First-principles data

With HSE06 hybrid DFT, we obtain for Fe<sub>3</sub>Au<sub>2</sub> intermetallic in P4/mmm a unit-cell volume of 151.4 Å³ and a number of atoms in the cell of 10.

With OFR2, we obtain for NbWIr<sub>2</sub> intermetallic in Pmmm a conventional cell volume (Z = 1) of 60.78 Å³.

Calculations on MgZr<sub>2</sub>Si (magnesium zirconium silicide) in P4/mmm with DFT-LDA yield a volume of the conventional unit cell of 72.67 Å³, a number of atoms in the cell of 4 and a volume per atom of 18.17 Å³.

With PET-OMat-S (machine-learned potential), we obtain for Ge3Si5 in Pmm2 a unit cell volume of 172.3 Å³, a number of formula units Z of 1 and a volume per atom of 21.54 Å³.

With DFT (PBEsol), we obtain for ZrIrCuGa intermetallic in F-43m a unit cell volume of 244.7 Å³ and a number of atoms in the cell of 16.

With PBE+U, we obtain for Cr<sub>3</sub>Zn<sub>2</sub>SbO<sub>8</sub> in C2/m a volume of the conventional unit cell of 332.9 Å³ and a number of atoms in the cell of 28.

Calculations on MnFe2Ni in P4/mmm with MEAM (force field) yield a volume of the unit cell (Z = 1) of 47.19 Å³.

With HSE06 hybrid DFT, we obtain for La<sub>3</sub>ZnCd<sub>2</sub> intermetallic in P4/mmm a unit cell volume (Z = 1) of 176.4 Å³.

With MACE-MPA-0 (machine-learned potential), we obtain for EuZnGa<sub>2</sub> intermetallic in Cmcm a volume of the unit cell of 329.0 Å³ and a number of atoms in the cell of 16.

Calculations on Pb2ZrHfO6 in Pmm2 with DFT (PBEsol) yield a unit-cell volume of 142.6 Å³ and a number of atoms in the cell of 10.

With r2SCAN meta-GGA, we obtain for PbHgMoO<sub>5</sub> (lead mercury molybdenum oxide) in C2/c a unit cell volume (32 atoms) of 536.3 Å³.

Calculations on Gd<sub>2</sub>TaO<sub>5</sub> (gadolinium tantalum oxide) in P2<sub>1</sub>/c with r2SCAN meta-GGA yield a cell volume V (32 atoms) of 493.4 Å³ and a volume per atom of 15.42 Å³.

Calculations on GaInAg<sub>2</sub>Te<sub>2</sub>Se<sub>2</sub> in P1 with r2SCAN meta-GGA yield a conventional cell volume of 234.4 Å³, a number of formula units Z of 1 and a volume per atom of 29.30 Å³.

Calculations on FePd3 in I4/mmm with SevenNet-l3i5 (machine-learned potential) yield a cell volume (8 atoms) of 117.6 Å³.

Calculations on Zn2PO4 in P-1 with r2SCAN meta-GGA yield a unit-cell volume of 203.8 Å³ and a number of formula units Z of 2.

Calculations on BSe in R-3m with r²SCAN+rVV10 yield a conventional cell volume (hexagonal axes, Z = 6) of 194.9 Å³.